Formula & Space group & Method & Result \\
\hline
tetragonal Cs$_2$HBr & P4/mmm & r2SCAN+rVV10 & volume of the unit cell (4 atoms) 133.7 Å³ \\
ZrTi3Pt4Pd8 & I4/mmm & HISS & volume of the unit cell 478.6 Å³; number of atoms in the cell 32 \\
rhombohedral Lu$_2$SiSe & R-3m & PET-OMat-S (machine-learned potential) & volume of the unit cell (hexagonal axes) 279.6 Å³; number of formula units Z 3 \\
tetragonal Ca$_4$AsBiO & I4mm & MACE-MPA-0 (machine-learned potential) & volume of the unit cell (Z = 2) 357.6 Å³ \\